DFT results

Task: estimate the r2SCAN result for SrSnO3 (strontium tin oxide) [P4/mbm, tetragonal].
Answer: unit-cell volume 133.5 Å³, number of atoms in the cell 10 and volume per atom 13.35 Å³

Q: What does PBE+D3(BJ) give for rhombohedral antimony(III) selenide [R-3m, rhombohedral]?
A: The unit cell volume (hexagonal axes) is 393.7 Å³ and the number of atoms in the cell is 15.